1. InGaS2, free-standing 2D crystal, 2L, θ = 0°, S aligned over a deeper S atom: PET-OMat-S+D3(BJ) (machine-learned potential) binding energy of the two layers 0.284 J/m²
2. WSTe, sheet, two layers, turned 180°, S over Te: PBE+D3(BJ) binding energy of the two layers 0.401 J/m²
3. BiSbSeTe2, sheet, two layers, parallel, Te over Se: PBE+D3(BJ) binding energy of the two layers 0.433 J/m²
4. MoSeTe, free-standing 2D crystal, bilayer, 180° twist, Te above a hollow site: rev-vdW-DF2 binding energy of the two layers 0.309 J/m²
5. BiSbSe2Te, free-standing 2D crystal, two monolayers in the same orientation, selenium above bismuth: rVV10 binding energy of the two layers 0.353 J/m²
6. Tl2O (thallium(I) oxide), free-standing 2D crystal, bilayer, 180° twist, Tl on top of Tl: PBE+D3(BJ) binding energy of the two layers 0.258 J/m²
7. Cr2S2Se, free-standing 2D crystal, two monolayers in the same orientation, sulfur above chromium: PBE+D3(BJ) (remark: doubtful: the reference from which the result counts may be unsound) binding energy of the two layers 0.583 J/m²
8. Al2SeS, free-standing 2D crystal, two monolayers in the same orientation, selenium above aluminum: PBE+D3(BJ) binding energy of the two layers 0.272 J/m²
9. InS, sheet, two layers, parallel, S over S: revPBE+D3(BJ) binding energy of the two layers 0.267 J/m²
10. Sb2Se2Te, sheet, two layers, parallel, Se over Te: PET-OMAD-S+D3(BJ) (machine-learned potential) binding energy of the two layers 0.710 J/m²
11. WSSe, sheet, two layers, parallel, Se over a hollow: PET-OMat-S+D3(BJ) (machine-learned potential) binding energy of the two layers 0.535 J/m²
12. GeBiSbS4, free-standing 2D crystal, two monolayers in the same orientation, sulfur above germanium: rev-vdW-DF2 binding energy of the two layers 0.294 J/m²